DFT results

C5H15NO6P2 (P-1) / r2SCAN+rVV10 shifted to the HSE06 gap / refractive index in the long-wavelength limit 1.58 / electronic dielectric constant 2.49 / refractive index at a wavelength of 589 nm 1.59 / optical birefringence (λ → ∞) 0.021 / optical birefringence at 589 nm 0.021 / constringence 77
TlInP2S6 (P-1) / r2SCAN+rVV10 shifted to the HSE06 gap / refractive index in the long-wavelength limit 2.50 / electronic dielectric constant 6.27 / refractive index at a wavelength of 589 nm 2.66 / optical birefringence (λ → ∞) 0.272 / optical birefringence at 589 nm 0.330 / constringence 12
Rb3Ho3ThTe8 (No. 166) / r2SCAN+rVV10 shifted to the HSE06 gap / refractive index in the long-wavelength limit 2.50 / electronic dielectric constant 6.24 / refractive index at a wavelength of 589 nm 2.85 / optical birefringence (λ → ∞) 0.211 / optical birefringence at 589 nm 0.410 / energy at which direct absorption first reaches 1 per micrometre 2.57 eV
CrSbPoO6 (No. 163) / r2SCAN+U shifted to the HSE06 gap / refractive index in the long-wavelength limit 2.25 / electronic dielectric constant 5.06 / refractive index at a wavelength of 589 nm 2.33 / optical birefringence (λ → ∞) 0.040 / optical birefringence at 589 nm 0.040 / constringence 21
LiWF6 (P-1) / r2SCAN+U shifted to the HSE06 gap / refractive index in the long-wavelength limit 1.58 / electronic dielectric constant 2.51 / refractive index at a wavelength of 589 nm 1.62 / optical birefringence (λ → ∞) 0.015 / optical birefringence at 589 nm 0.024 / energy at which direct absorption first reaches 1 per micrometre 5.98 eV
Dion–Jacobson layered perovskite CsBa2Nb3O10 / r2SCAN shifted to the HSE06 gap / refractive index in the long-wavelength limit 2.08 / electronic dielectric constant 4.31 / refractive index at a wavelength of 589 nm 2.14 / optical birefringence (λ → ∞) 0.025 / optical birefringence at 589 nm 0.014 / constringence 24
Rb4CdPu3O12 (No. 229) / r2SCAN shifted to the HSE06 gap / refractive index in the long-wavelength limit 2.36 / electronic dielectric constant 5.57 / refractive index at a wavelength of 589 nm 3.52 / energy at which direct absorption first reaches 1 per micrometre 2.05 eV / calculated onset–gap separation (E_onset − E_gap) 0.05 eV / energy at which direct absorption first reaches 10 per micrometre 2.08 eV
K3FeO4 (potassium ferrate(V)) (No. 62) / r2SCAN+U shifted to the HSE06 gap / refractive index in the long-wavelength limit 1.86 / electronic dielectric constant 3.45 / refractive index at a wavelength of 589 nm 2.10 / optical birefringence (λ → ∞) 0.183 / optical birefringence at 589 nm 0.545 / energy at which direct absorption first reaches 1 per micrometre 2.11 eV
C5H5BrN2 (No. 14) / r2SCAN+rVV10 shifted to the HSE06 gap / refractive index in the long-wavelength limit 1.84 / electronic dielectric constant 3.40 / refractive index at a wavelength of 589 nm 1.90 / optical birefringence (λ → ∞) 0.313 / optical birefringence at 589 nm 0.357 / constringence 20
RbLiGeF6 (P312) / r2SCAN shifted to the HSE06 gap / refractive index in the long-wavelength limit 1.37 / electronic dielectric constant 1.88 / refractive index at a wavelength of 589 nm 1.37 / optical birefringence (λ → ∞) 0.002 / optical birefringence at 589 nm 0.002 / constringence 110
Mn3V2O8 (manganese(II) orthovanadate) (No. 82) / r2SCAN+U shifted to the HSE06 gap / refractive index in the long-wavelength limit 2.20 / electronic dielectric constant 4.84 / refractive index at a wavelength of 589 nm 2.33 / optical birefringence (λ → ∞) 0.104 / optical birefringence at 589 nm 0.129 / constringence 9.7
Cs2DyErSe4 (No. 164) / r2SCAN+rVV10 shifted to the HSE06 gap / refractive index in the long-wavelength limit 2.28 / electronic dielectric constant 5.21 / refractive index at a wavelength of 589 nm 2.42 / optical birefringence (λ → ∞) 0.061 / optical birefringence at 589 nm 0.085 / constringence 12
Hg7P4Br6 (P21/c) / r2SCAN+rVV10 shifted to the HSE06 gap / refractive index in the long-wavelength limit 2.64 / electronic dielectric constant 6.97 / refractive index at a wavelength of 589 nm 2.90 / optical birefringence (λ → ∞) 0.089 / optical birefringence at 589 nm 0.147 / energy at which direct absorption first reaches 1 per micrometre 2.68 eV
NaTl2SbCl6 (No. 14) / r2SCAN+rVV10 shifted to the HSE06 gap / refractive index in the long-wavelength limit 2.04 / electronic dielectric constant 4.15 / refractive index at a wavelength of 589 nm 2.12 / optical birefringence (λ → ∞) 0.017 / optical birefringence at 589 nm 0.020 / constringence 18
Mg14ZnNiO16 (P4/mmm) / r2SCAN+U shifted to the HSE06 gap / refractive index in the long-wavelength limit 1.72 / electronic dielectric constant 2.94 / refractive index at a wavelength of 589 nm 1.73 / optical birefringence (λ → ∞) 0.012 / optical birefringence at 589 nm 0.013 / constringence 63
MgTeO3·6H2O (No. 146) / r2SCAN+rVV10 shifted to the HSE06 gap / refractive index in the long-wavelength limit 1.61 / electronic dielectric constant 2.61 / refractive index at a wavelength of 589 nm 1.63 / optical birefringence (λ → ∞) 0.051 / optical birefringence at 589 nm 0.056 / constringence 43
RbK2AgF4 (No. 63) / r2SCAN shifted to the HSE06 gap / refractive index in the long-wavelength limit 1.47 / electronic dielectric constant 2.16 / refractive index at a wavelength of 589 nm 1.48 / optical birefringence (λ → ∞) 0.008 / optical birefringence at 589 nm 0.008 / constringence 65
Cd2CoBr6 (No. 162) / r2SCAN+U+rVV10 shifted to the HSE06 gap / refractive index in the long-wavelength limit 1.99 / electronic dielectric constant 3.97 / refractive index at a wavelength of 589 nm 2.05 / optical birefringence (λ → ∞) 0.048 / optical birefringence at 589 nm 0.053 / constringence 25
Cs2CrSe2S (No. 15) / r2SCAN+rVV10 shifted to the HSE06 gap / refractive index in the long-wavelength limit 2.59 / electronic dielectric constant 6.73 / refractive index at a wavelength of 589 nm 2.72 / optical birefringence (λ → ∞) 0.596 / optical birefringence at 589 nm 0.416 / energy at which direct absorption first reaches 1 per micrometre 0.85 eV
CuGa3P2Se2 (No. 115) / r2SCAN shifted to the HSE06 gap / refractive index in the long-wavelength limit 2.89 / electronic dielectric constant 8.33 / refractive index at a wavelength of 589 nm 3.27 / optical birefringence (λ → ∞) 0.079 / optical birefringence at 589 nm 0.144 / energy at which direct absorption first reaches 1 per micrometre 1.66 eV
KGaCr2O8 (No. 12) / r2SCAN shifted to the HSE06 gap / refractive index in the long-wavelength limit 1.99 / electronic dielectric constant 3.97 / refractive index at a wavelength of 589 nm 2.07 / optical birefringence (λ → ∞) 0.052 / optical birefringence at 589 nm 0.053 / constringence 16
AgS2IO8 (No. 12) / r2SCAN+rVV10 shifted to the HSE06 gap / refractive index in the long-wavelength limit 1.90 / electronic dielectric constant 3.62 / refractive index at a wavelength of 589 nm 1.96 / optical birefringence (λ → ∞) 0.370 / optical birefringence at 589 nm 0.426 / constringence 22
La3AlVSe7 (No. 173) / r2SCAN+rVV10 shifted to the HSE06 gap / refractive index in the long-wavelength limit 2.59 / electronic dielectric constant 6.73 / refractive index at a wavelength of 589 nm 2.77 / optical birefringence (λ → ∞) 0.003 / optical birefringence at 589 nm 0.010 / energy at which direct absorption first reaches 1 per micrometre 2.88 eV
Tl6PoO6 (R-3) / r2SCAN shifted to the HSE06 gap / refractive index in the long-wavelength limit 2.59 / electronic dielectric constant 6.70 / refractive index at a wavelength of 589 nm 2.95 / optical birefringence (λ → ∞) 0.033 / optical birefringence at 589 nm 0.102 / energy at which direct absorption first reaches 1 per micrometre 2.18 eV
LiH2SI (No. 51) / r2SCAN+rVV10 shifted to the HSE06 gap / refractive index in the long-wavelength limit 1.90 / electronic dielectric constant 3.62 / refractive index at a wavelength of 589 nm 1.95 / optical birefringence (λ → ∞) 0.187 / optical birefringence at 589 nm 0.215 / constringence 25
Li2Pb3NpSe6 (No. 12) / r2SCAN+rVV10 shifted to the HSE06 gap / refractive index in the long-wavelength limit 3.01 / electronic dielectric constant 9.08 / refractive index at a wavelength of 589 nm 3.41 / optical birefringence (λ → ∞) 0.173 / optical birefringence at 589 nm 0.248 / energy at which direct absorption first reaches 1 per micrometre 1.73 eV
NaSr2ReN4 (No. 11) / r2SCAN shifted to the HSE06 gap / refractive index in the long-wavelength limit 2.26 / electronic dielectric constant 5.10 / refractive index at a wavelength of 589 nm 2.37 / optical birefringence (λ → ∞) 0.094 / optical birefringence at 589 nm 0.113 / constringence 16
TlMg(SO4)2 (No. 148) / r2SCAN shifted to the HSE06 gap / refractive index in the long-wavelength limit 2.75 / electronic dielectric constant 7.59 / optical birefringence (λ → ∞) 1.356 / optical birefringence at 589 nm 0.889 / energy at which direct absorption first reaches 1 per micrometre 1.00 eV / calculated onset–gap separation (E_onset − E_gap) 0.13 eV
Li2NbVS4 (No. 187) / r2SCAN shifted to the HSE06 gap / refractive index in the long-wavelength limit 3.50 / electronic dielectric constant 12.2 / refractive index at a wavelength of 589 nm 4.30 / optical birefringence (λ → ∞) 1.045 / optical birefringence at 589 nm 1.949 / energy at which direct absorption first reaches 1 per micrometre 0.88 eV
Li3Mg5PbBi3 (R3m) / r2SCAN+rVV10 shifted to the HSE06 gap / refractive index in the long-wavelength limit 3.49 / electronic dielectric constant 12.2 / refractive index at a wavelength of 589 nm 4.42 / optical birefringence (λ → ∞) 0.078 / optical birefringence at 589 nm 0.029 / energy at which direct absorption first reaches 1 per micrometre 1.02 eV
FrAlH4 (I41/amd) / r2SCAN shifted to the HSE06 gap / refractive index in the long-wavelength limit 1.63 / electronic dielectric constant 2.65 / refractive index at a wavelength of 589 nm 1.65 / optical birefringence (λ → ∞) 0.001 / optical birefringence at 589 nm 0.001 / constringence 33
C3H4Cl2N4O4 (No. 9) / r2SCAN+rVV10 shifted to the HSE06 gap / refractive index in the long-wavelength limit 1.75 / electronic dielectric constant 3.08 / refractive index at a wavelength of 589 nm 1.80 / optical birefringence (λ → ∞) 0.132 / optical birefringence at 589 nm 0.144 / constringence 22